LiKICl in P3m1 by r2SCAN+rVV10 => volume of the conventional unit cell 130.7 Å³, number of formula units Z 1
SnIn2MgAs4 in I-42m by GGA-PBEsol => volume of the conventional unit cell (Z = 2) 445.4 Å³
BeCu2O4 in Fd-3m by r2SCAN+U => volume of the conventional unit cell (Z = 8) 486.6 Å³, volume per atom 8.690 Å³
ScLiSi2O6 clinopyroxene in P2_1/c by r²SCAN => volume of the conventional unit cell 440.4 Å³, number of atoms in the cell 40
MoCsCl3 in Cmcm by r2SCAN+U+rVV10 => volume of the conventional unit cell (20 atoms) 590.2 Å³
Al2ZnAg3 in Pmmn by r2SCAN+rVV10 => volume of the conventional unit cell (Z = 2) 190.4 Å³
C2INO in P-1 by r2SCAN+D3(BJ) => volume of the conventional unit cell 212.0 Å³, number of formula units Z 2, volume per atom 21.20 Å³
NdLi3As2 in P-3m1 by r²SCAN => volume of the conventional unit cell (Z = 1) 111.3 Å³
CuAu in Pm-3m by LDA => volume of the conventional unit cell 27.75 Å³, number of atoms in the cell 2
PNO5 in Pnma by r2SCAN+rVV10 => volume of the conventional unit cell (Z = 4) 339.4 Å³
Zr3Mg5 in I4/mmm by r²SCAN => volume of the conventional unit cell 354.2 Å³, number of formula units Z 2
Sc2MgC in R-3m by vdW-DF => volume of the conventional unit cell (hexagonal axes, 12 atoms) 237.2 Å³, volume per atom 19.77 Å³
GaIn2AlN4 in P4/mmm by r²SCAN => volume of the conventional unit cell 87.91 Å³, number of atoms in the cell 8, volume per atom 10.99 Å³
α-lithium metaaluminate by r²SCAN => volume of the conventional unit cell (hexagonal axes) 95.58 Å³, number of formula units Z 3
RhPS in P213 by r2SCAN+rVV10 => volume of the conventional unit cell 180.4 Å³, number of atoms in the cell 12, volume per atom 15.03 Å³
NaI in Fm-3m by PET-OMAD-S (machine-learned potential) => volume of the conventional unit cell 263.3 Å³, number of atoms in the cell 8, volume per atom 32.91 Å³
VCsN2 in Fd-3m by GGA-PBEsol => volume of the conventional unit cell (32 atoms) 567.3 Å³
CuHf4C2S in P-6m2 by BEEF-vdW => volume of the conventional unit cell (Z = 1) 122.8 Å³, volume per atom 15.35 Å³
Co3Si in P6_3/mmc by r²SCAN => volume of the conventional unit cell 84.72 Å³, number of atoms in the cell 8
SbAs (antimony arsenide) in R3m by r2SCAN+D3 => volume of the conventional unit cell (hexagonal axes) 154.0 Å³, number of formula units Z 3
Cu9SrSi4 in I4/mcm by r²SCAN => volume of the conventional unit cell (Z = 4) 754.3 Å³
cubic cadmium(II) fluoride by PET-MAD-S 1.6 (machine-learned potential) => volume of the conventional unit cell (12 atoms) 155.9 Å³
double perovskite strontium yttrium tantalate by RPBE => volume of the conventional unit cell 295.2 Å³, number of formula units Z 2
Ru2TaTi in Fm-3m by GGA-PBE => volume of the conventional unit cell 245.0 Å³, number of formula units Z 4, volume per atom 15.32 Å³
C6H5ClN6 in Pc by r2SCAN+rVV10 => volume of the conventional unit cell 386.3 Å³, number of formula units Z 2
Ca2Ba2P2O in I4/mmm by r2SCAN+rVV10 => volume of the conventional unit cell (14 atoms) 355.9 Å³
hexagonal diamond elemental silicon by LDA => volume of the conventional unit cell (4 atoms) 78.22 Å³
kesterite-type copper zinc tin sulfide by vdW-DF-cx => volume of the conventional unit cell (Z = 2) 322.1 Å³
PdHfSi in Pnma by PET-OMAD-S (machine-learned potential) => volume of the conventional unit cell (12 atoms) 189.3 Å³, volume per atom 15.77 Å³
Li2BaTe2 in I4/mmm by r²SCAN => volume of the conventional unit cell (10 atoms) 287.5 Å³
Ba2FeMoO6 (barium ferromolybdate) in P4/mmm by r2SCAN+U => volume of the conventional unit cell 132.1 Å³, number of atoms in the cell 10
Li3La2Ca in P4/mmm by r2SCAN+SOC => volume of the conventional unit cell 182.8 Å³, number of atoms in the cell 6, volume per atom 30.47 Å³